PBE gives PuPdB₂ (Pnma, No. 62) a total magnetic moment per atom of 1.40 μB per atom.

r2SCAN gives Pa₂Pd₃Ge₄ (P1̄, No. 2) a total magnetic moment per atom of 0.00 μB per atom.

r2SCAN+rVV10 predicts that K₃InP₂ (Ibam, No. 72) has a total magnetic moment per atom of 0.00 μB per atom.

r2SCAN gives tetragonal cobalt(II) selenide a total magnetic moment per atom of 0.00 μB per atom.